Simulation summary

formula	symmetry	method	remark	total spin moment per formula unit [μB]
Ba2FeTaO6	P4/mmm	DFT (r2SCAN)	other calculations of this phase find no net moment	4.68
monoclinic BiCrO2F2	C2/c	DFT (r2SCAN)	-	0.00